DFT results

Q: What does HSE give for ZnSnP2 (100) (I-42d) on top of AlInP2 (001) (P-4m2) [zincblende (100)], lattice match 3 (remark: not checked against measurements)?
A: The valence offset (film less substrate) is 0.31 eV and the conduction offset (film less substrate) is -0.15 eV.